Simulation summary

Crystal	Symmetry	Method	Result
NdSmCl3	C2/m	r2SCAN+rVV10	nearest neighbours (Nd–Cl) 2.79 Å; nearest neighbours (Sm–Cl) 2.80 Å
La3SiTe2	Immm	r2SCAN+rVV10	nearest neighbours (La–Si) 3.05 Å; nearest neighbours (La–Te) 3.21 Å
PtSn3S8	R-3m	r2SCAN+rVV10	nearest neighbours (Pt–S) 2.40 Å; nearest neighbours (Sn–S) 2.56 Å
spinel MnFe2O4	Fd-3m	r2SCAN+U	nearest neighbours (Mn–O) 2.01 Å; nearest neighbours (Fe–O) 2.04 Å
Sc4Ni2RuGa	R-3m	r2SCAN	nearest neighbours (Sc–Ru) 2.70 Å; nearest neighbours (Sc–Ni) 2.72 Å; nearest neighbours (Sc–Ga) 2.81 Å
Ca2Au7Sn	P-4m2	r2SCAN	nearest neighbours (Au–Au) 2.65 Å; nearest neighbours (Au–Sn) 2.86 Å; nearest neighbours (Ca–Au) 3.13 Å
BaIr2Si2	I4/mmm	r2SCAN	nearest neighbours (Ir–Si) 2.37 Å; nearest neighbours (Ba–Si) 3.45 Å
Cu3ScO6	Cmmm	r2SCAN	nearest neighbours (Cu–O) 1.80 Å; nearest neighbours (Sc–O) 2.11 Å